Simulation summary

Calculations on trigonal BaZnMo₂O₈ (P3̄m1) with r2SCAN yield a formation energy of -2.34 eV/atom.
Calculations on Ta2Co3Ni2 (C2/m) with r2SCAN yield a formation energy of -0.14 eV/atom.
With r2SCAN, we obtain for monoclinic Na₂CrTiSe₄ (P2/m) a formation energy of -1.24 eV/atom.
Calculations on PuBO3 (P21/m) with r2SCAN+U yield a formation energy of -3.21 eV/atom.
With PET-OMat-S (machine-learned potential), we obtain for tetragonal Pt₄Zn₃Ga (I4/mmm) a formation energy of -0.58 eV/atom.
With r2SCAN, we obtain for tetragonal NdMn₁₂ (I4̄m2) a formation energy of -0.01 eV/atom.
With r2SCAN+rVV10, we obtain for tetragonal LaAcBiN (P4/nmm) a formation energy of -1.48 eV/atom.
With r2SCAN, we obtain for orthorhombic Mg₃Zr₂Ti₂ (Cmmm) a formation energy of 0.10 eV/atom.
Calculations on tetragonal CsRbMg₂Sb₂ (P4mm) with PBEsol yield a formation energy of -0.60 eV/atom.
With r2SCAN+rVV10, we obtain for monoclinic Tl₃Tm₂BiSe₆ (C2/m) a formation energy of -1.23 eV/atom.
With r2SCAN, we obtain for tetragonal Hf₂TiRhIr₂BiSb₂ (I4̄m2) a formation energy of -0.88 eV/atom.
Calculations on YAg4Al2 (I4/mmm) with r2SCAN yield a formation energy of -0.25 eV/atom.
With BEEF-vdW, we obtain for triclinic Mo₂Se₃Te (P1̄) (46% unlike-species pairs, P1̄ ordering) (remark: doubtful: it includes the strain energy of another functional's geometry) a formation energy of -0.42 eV/atom.
Calculations on tetragonal BaCaBi (P4/nmm) with r2SCAN+rVV10 yield a formation energy of -0.98 eV/atom.
Calculations on trigonal RaCa₂As₂ (P3̄m1) with r2SCAN+rVV10 yield a formation energy of -1.36 eV/atom.
With r2SCAN, we obtain for hexagonal NaTaO₂ (P6₃/mmc) a formation energy of -2.44 eV/atom.
With r2SCANh, we obtain for triclinic Ag₁₆InAl₁₅Se₈S₂₄ (P1) a formation energy of -0.89 eV/atom.
Calculations on LaFeCoAs2 (I-4m2) with r2SCAN yield a formation energy of -0.70 eV/atom.
With r2SCAN, we obtain for BaNb2O6 (P-31m) a formation energy of -3.10 eV/atom.
Calculations on monoclinic C₁₂H₁₂CuN₄O₄ (C2/c) with r2SCAN+rVV10 yield a formation energy of -0.30 eV/atom.
Calculations on monoclinic Ca₂Rh₂Tl₃ (C2/m) with r2SCAN yield a formation energy of -0.38 eV/atom.
With r2SCAN, we obtain for orthorhombic Sc₂ZrSe (Cmcm) a formation energy of -0.86 eV/atom.
Calculations on cubic Rb₂LiNpCl₆ (Fm3̄m) with r2SCAN+rVV10 yield a formation energy of -2.34 eV/atom.
Calculations on rhombohedral Mo₃W₃Si₂ (R32) (superlattice period 1 + 1) with r2SCAN yield a formation energy of -0.20 eV/atom.
With r2SCAN, we obtain for orthorhombic Ba₅NbN₅ (Pbcm) a formation energy of -0.99 eV/atom.
Calculations on rhombohedral NpPo (R3̄m) with r2SCAN+rVV10 yield a formation energy of -0.85 eV/atom.
With r2SCAN, corrected for spin-orbit coupling, we obtain for Pb5S2I6 (C2/m) a formation energy of -0.64 eV/atom.
Calculations on monoclinic PdCuTe₂Se₂ (P2/m) (superlattice period 1 + 1) with SevenNet-0 (machine-learned potential) yield a formation energy of -0.19 eV/atom.
With r2SCAN, we obtain for Y3Sc4Pt4 (Immm) a formation energy of -1.03 eV/atom.
With r2SCAN+D3(BJ), we obtain for tetragonal Mg₂GeSiN₄ (I4̄) a formation energy of -1.08 eV/atom.
With r2SCAN, we obtain for tetragonal TiMnCo₄Sn₂ (P4/nmm) (superlattice period 2 + 2) a formation energy of -0.27 eV/atom.
With r2SCAN, we obtain for cubic CrCoIrAl (F4̄3m) a formation energy of -0.45 eV/atom.